[PBE] ZrOs in Pm-3m, No. 221: cell volume V (Z = 1) = 35.35 Å³
[r²SCAN] VW4 in R-3m: cell volume V (hexagonal axes, Z = 3) = 230.5 Å³, volume per atom = 15.37 Å³